Calculated properties

Task: estimate the r²SCAN result for intermetallic TaV<sub>3</sub>Ru<sub>4</sub> in R-3m, rhombohedral.
Answer: DOS at E<sub>F</sub> 0.80 per eV per atom

Task: estimate the r²SCAN result for Rh<sub>3</sub>GeBi<sub>2</sub> in Cmc2<sub>1</sub>, orthorhombic.
Answer: DOS at E<sub>F</sub> 0.50 per eV per atom

Q: What does r²SCAN give for the yttrium scandium indium nitride Y<sub>2</sub>ScInN in P4/mmm, tetragonal?
A: The DOS at E<sub>F</sub> is 0.46 per eV per atom.

Task: estimate the r²SCAN result for the yttrium scandium zirconium oxide Y<sub>2</sub>ScZrO in P4/mmm, tetragonal.
Answer: DOS at E<sub>F</sub> 0.68 per eV per atom

Q: What does r²SCAN give for the lanthanum nickel silicide La<sub>3</sub>NiSi<sub>3</sub> in Imm2, orthorhombic?
A: The DOS at E<sub>F</sub> is 0.63 per eV per atom.

Q: What does r²SCAN give for Ba3ZnAl4 in Pmmn?
A: The DOS at E<sub>F</sub> is 0.43 per eV per atom.

Q: What does r²SCAN give for Ni<sub>6</sub>BP<sub>2</sub> in P-62m, hexagonal?
A: The DOS at E<sub>F</sub> is 0.22 per eV per atom.

Q: What does r²SCAN give for intermetallic Sr<sub>6</sub>NiGa in Amm2, orthorhombic?
A: The DOS at E<sub>F</sub> is 0.79 per eV per atom.

Task: estimate the r²SCAN result for intermetallic ScV<sub>5</sub>Ru<sub>6</sub> in Cmmm, orthorhombic.
Answer: DOS at E<sub>F</sub> 0.63 per eV per atom

Q: What does r²SCAN give for intermetallic NbBe<sub>12</sub> in I4/mmm, tetragonal?
A: The DOS at E<sub>F</sub> is 0.19 per eV per atom.

Q: What does r²SCAN give for ZrAuZn2 in Cmcm?
A: The DOS at E<sub>F</sub> is 0.48 per eV per atom.

Q: What does r²SCAN give for La2Rh in Cmcm?
A: The DOS at E<sub>F</sub> is 0.91 per eV per atom.